Simulation summary

Formula & Symmetry & Functional & Mean separation ⟨d⟩ between platinum and its 2 closest neighbors [Å] \\
\hline
PtNiCo2Ca4N4 & Fmmm, #69 & r2SCAN & 1.923 \\